First-principles data

[r2SCAN+rVV10] amorphous Hf55Lu40Si5 oxynitride with 50% N (remark: a learned potential made the glass; this method failed its lab check; its conductivities tend to be low): κ_AF at 600 K = 0.835 W m⁻¹ K⁻¹
[r2SCAN+rVV10] a-SiMgON (39.3 at.% Si, 3 at.% Mg, 10.4 at.% O and 47.4 at.% N) (remark: a learned potential made the glass; this method failed its lab check; its conductivities tend to be low): κ_AF at 600 K = 1.66 W m⁻¹ K⁻¹
[r2SCAN+rVV10] amorphous silicon calcium oxide (Ca/(Si+Ca) = 0.4) (remark: a learned potential made the glass; this method failed its lab check; its conductivities tend to be low): κ_AF at 600 K = 0.961 W m⁻¹ K⁻¹
[r2SCAN+rVV10] amorphous Hf55Zr45 oxide (remark: a learned potential made the glass; this method failed its lab check; its conductivities tend to be low): κ_AF at 600 K = 1.03 W m⁻¹ K⁻¹
[r2SCAN+rVV10] amorphous Sb15Si14Se71 (remark: a learned potential made the glass; this method failed its lab check; its conductivities tend to be low): κ_AF at 100 K = 0.119 W m⁻¹ K⁻¹, κ_AF at 150 K = 0.125 W m⁻¹ K⁻¹, κ_AF at 200 K = 0.128 W m⁻¹ K⁻¹, κ_AF at 250 K = 0.130 W m⁻¹ K⁻¹, κ_AF at 400 K = 0.131 W m⁻¹ K⁻¹, κ_AF at 500 K = 0.132 W m⁻¹ K⁻¹
[r2SCAN+rVV10] amorphous Nb51Ti49 oxide (remark: a learned potential made the glass; this method failed its lab check; its conductivities tend to be low): κ_AF at 100 K = 0.461 W m⁻¹ K⁻¹, κ_AF at 150 K = 0.653 W m⁻¹ K⁻¹, κ_AF at 200 K = 0.790 W m⁻¹ K⁻¹, κ_AF at 250 K = 0.889 W m⁻¹ K⁻¹, κ_AF at 400 K = 1.05 W m⁻¹ K⁻¹, κ_AF at 500 K = 1.11 W m⁻¹ K⁻¹
[r2SCAN+rVV10] a-Te-Si-As-S (14 at.% Si, 9 at.% As and 6 at.% S, balance Te) (remark: a learned potential made the glass; this method failed its lab check; its conductivities tend to be low): κ_AF at 600 K = 0.117 W m⁻¹ K⁻¹
[r2SCAN+rVV10] a-Ge-Te-S (37 at.% Te and 23 at.% S, balance Ge) (remark: a learned potential made the glass; this method failed its lab check; its conductivities tend to be low): κ_AF at 600 K = 0.160 W m⁻¹ K⁻¹